Computed values

r2SCANh predicts that CdUO$_4$ in P2$_1$/c, No. 14 has a computed direct gap E$_g$^dir of 3.15 eV and a calculated density of 7.89 g cm⁻³. HSE06 predicts that C$_{17}$H$_{23}$NO$_4$ in P1, No. 1 has a computed direct gap E$_g$^dir of 5.30 eV and a computed band gap including spin-orbit coupling of 5.18 eV. r2SCAN+rVV10 gives orthorhombic SiS$_2$ a computed direct gap E$_g$^dir of 3.43 eV. GW (G0W0 from r2SCAN) gives Li$_5$TaO$_5$ in C2/c, No. 15 a computed direct gap E$_g$^dir of 6.46 eV, a Z factor at the valence band edge of 0.78, a quasiparticle residue at the bottom of the conduction band of 0.86, a computed band gap including spin-orbit coupling of 6.39 eV and a computed direct gap E$_g$,dir with spin-orbit coupling included of 6.46 eV. GW (G0W0 from r2SCAN) gives La$_2$GeI$_2$ in R$\bar{3}$m, No. 166 a computed direct gap E$_g$^dir of 0.78 eV, a Z factor at the valence band edge of 0.70, a quasiparticle residue at the bottom of the conduction band of 0.70, a computed band gap including spin-orbit coupling of 0.65 eV and a computed direct gap E$_g$,dir with spin-orbit coupling included of 0.76 eV. HSE06 predicts that gunningite (ZnSO$_4$·H$_2$O) has a computed direct gap E$_g$^dir of 6.63 eV and a computed band gap including spin-orbit coupling of 6.62 eV. HSE06 predicts that GdHO in P4/nmm, No. 129 has a computed direct gap E$_g$^dir of 3.41 eV and a computed band gap including spin-orbit coupling of 2.69 eV. r2SCAN+rVV10 predicts that C$_{14}$H$_{10}$O$_6$U in C2/m, No. 12 has a computed direct gap E$_g$^dir of 1.94 eV and a computed band gap including spin-orbit coupling of 1.78 eV.